1. Rh3RuSc4 in #139: r2SCAN absolute value of eQV_zz/h at the ruthenium nucleus 4.62 MHz, highest pure quadrupole resonance frequency of ruthenium 1.39 MHz
2. Lu6O12W in #148, self-trapped electron: r2SCAN EST 0.81 eV, level depth from the CBM (E_CBM − E) 1.71 eV, strain energy of the distorted lattice 0.90 eV